First-principles data

β-Sb2Te3 | PBE+D3(BJ) | volume of the unit cell (20 atoms): 616.8 Å³
AgAuGeO2 (C2/c) | SevenNet-0 (machine-learned potential) (remark: doubtful: it relaxed to a cell whose proportions differ from the given one's by over 8%) | volume of the unit cell: 331.1 Å³ | number of atoms in the cell: 20
BaWAs3 (C2/m) | r2SCAN | volume of the unit cell (20 atoms): 580.6 Å³
V3Se4 (C2/m) | MACE-MPA-0 (machine-learned potential) | volume of the unit cell (Z = 2): 257.6 Å³
Tm5Mn2In4 (Pbam) | PBE | volume of the unit cell: 520.1 Å³ | number of atoms in the cell: 22
Ta3Be2GaC (Fd-3m) | PBEsol | volume of the unit cell: 1447 Å³ | number of atoms in the cell: 112
TaNb2N3 (Immm) | PBE | volume of the unit cell (Z = 2): 129.6 Å³ | volume per atom: 10.80 Å³
Sr4IrSn (C2/c) | r2SCAN | volume of the unit cell (Z = 4): 852.5 Å³
epsilon-InSe (P-6m2) | LDA | volume of the unit cell: 220.4 Å³ | number of atoms in the cell: 8
Ag9Cu (P4/m) | r2SCAN | volume of the unit cell (10 atoms): 167.3 Å³
BaCdGaGe2 (I-4m2) | PBEsol | volume of the unit cell: 236.1 Å³ | number of formula units Z: 2
MoRh2Cu (Pmc2_1) | r2SCAN | volume of the unit cell (Z = 20): 1092 Å³
WFeB (Fmmm) | PBE | volume of the unit cell (24 atoms): 265.4 Å³
LaGa2 (Fd-3m) | r2SCAN+rVV10 | volume of the unit cell: 512.1 Å³ | number of atoms in the cell: 24
SnSe2 (Ibam) | r2SCAN+D3(BJ) | volume of the unit cell: 393.9 Å³ | number of atoms in the cell: 12
LiY2TaO6 (R3) | r2SCAN | volume of the unit cell (hexagonal axes): 386.7 Å³ | number of atoms in the cell: 30
ErMoB4 (Pbam) | r2SCAN | volume of the unit cell (24 atoms): 249.6 Å³
AlAg3 (Pm-3m) | r2SCAN+rVV10 | volume of the unit cell: 65.79 Å³ | number of atoms in the cell: 4
C11b Ti2Pd | PBEsol | volume of the unit cell (Z = 2): 93.29 Å³
ScRh4 (I4/m) | PET-MAD-S 1.6 (machine-learned potential) | volume of the unit cell: 147.2 Å³ | number of atoms in the cell: 10 | volume per atom: 14.72 Å³
TiS3 (P2_1/m) | LDA | volume of the unit cell (8 atoms): 137.8 Å³ | volume per atom: 17.23 Å³
Ag2CoSn (Fm-3m) | PBEsol | volume of the unit cell: 263.4 Å³ | number of formula units Z: 4
BaAu3Si (R3m) | PBEsol | volume of the unit cell (hexagonal axes, Z = 3): 338.7 Å³
Li4Si2Se5S (Cm) | PBEsol | volume of the unit cell: 528.8 Å³ | number of formula units Z: 2
L12 TiRh3 | PBEsol | volume of the unit cell: 54.85 Å³ | number of atoms in the cell: 4 | volume per atom: 13.71 Å³
Pt7Al (P4/mmm) | r2SCAN | volume of the unit cell (8 atoms): 120.2 Å³ | volume per atom: 15.02 Å³
CuNi2Co (P4/mmm) | EAM (force field) | volume of the unit cell: 44.70 Å³ | number of atoms in the cell: 4
NbB3 (P6_3/mmc) | r2SCAN | volume of the unit cell: 158.4 Å³ | number of atoms in the cell: 16
Ti2Mo (P4/mmm) | r2SCAN | volume of the unit cell: 97.73 Å³ | number of formula units Z: 2
Fr2KH3 (I4/mmm) | r2SCAN | volume of the unit cell (12 atoms): 368.1 Å³
La2CuAu2 (Immm) | r2SCAN | volume of the unit cell (10 atoms): 244.5 Å³ | volume per atom: 24.45 Å³
CsNaGe2F6 (Pm) | PET-MAD-S 1.6 (machine-learned potential) | volume of the unit cell (10 atoms): 235.2 Å³